VNaK₂Br₆ (space group Fm-3m) by r2SCAN+U+rVV10 => nearest neighbours (V–Br) 2.53 Å, nearest neighbours (Na–Br) 2.79 Å, nearest neighbours (K–Br) 3.77 Å
Y₅Gd₁₁O₂₄ (space group C2) by DFT (r2SCAN) => nearest neighbours (Y–O) 2.26 Å, nearest neighbours (Gd–O) 2.29 Å
Ga₂LaSb (space group P4/mmm) by DFT (r2SCAN) => nearest neighbours (Ga–Sb) 3.23 Å, nearest neighbours (La–Ga) 3.23 Å
BiMgSrF (space group P4/nmm) by r2SCAN+rVV10 => nearest neighbours (Sr–F) 2.54 Å, nearest neighbours (Mg–Bi) 2.92 Å
PdRh₂Hf₃ (space group P4/mmm) by DFT (r2SCAN) => nearest neighbours (Hf–Rh) 2.81 Å, nearest neighbours (Hf–Pd) 2.87 Å
Zn₂Au₃Cu₃ (space group Immm) by DFT (r2SCAN) => nearest neighbours (Au–Zn) 2.65 Å, nearest neighbours (Cu–Zn) 2.65 Å, nearest neighbours (Cu–Au) 2.70 Å
PdZn₂Na₃O₆ (space group C2/m) by DFT (r2SCAN) => nearest neighbours (Pd–O) 2.01 Å, nearest neighbours (Zn–O) 2.10 Å, nearest neighbours (Na–O) 2.32 Å
Mg5Co (space group C2/m) by DFT (r2SCAN) => nearest neighbours (Mg–Co) 2.68 Å, nearest neighbours (Mg–Mg) 2.98 Å
TiGeAs (space group P4/nmm) by DFT (r2SCAN) => nearest neighbours (Ge–Ge) 2.51 Å, nearest neighbours (Ti–As) 2.67 Å
ZnRh₃La₆ (space group P2₁/m) by DFT (r2SCAN) => nearest neighbours (La–Rh) 2.80 Å, nearest neighbours (La–Zn) 3.20 Å
CrPtGeO₆ (space group P4₂nm) by DFT (r2SCAN) => nearest neighbours (Ge–O) 1.88 Å, nearest neighbours (Cr–O) 1.91 Å, nearest neighbours (Pt–O) 1.97 Å
CuP₂ (space group P2₁/c) by DFT (r2SCAN) => nearest neighbours (P–P) 2.20 Å, nearest neighbours (Cu–P) 2.25 Å
Zr₂ON₂ (space group Cc) by DFT (r2SCAN) => nearest neighbours (Zr–N) 2.04 Å, nearest neighbours (Zr–O) 2.07 Å
Li2Mg3Pt2Ga (space group P-4m2) by DFT (r2SCAN) => nearest neighbours (Li–Ga) 2.67 Å, nearest neighbours (Li–Mg) 2.67 Å, nearest neighbours (Mg–Pt) 2.68 Å
GaCr₃ (space group P4/mmm) by DFT (r2SCAN) => nearest neighbours (Cr–Cr) 2.60 Å, nearest neighbours (Cr–Ga) 2.60 Å
Co9S8 (space group Fm-3m) by DFT (r2SCAN) => nearest neighbours (Co–S) 2.08 Å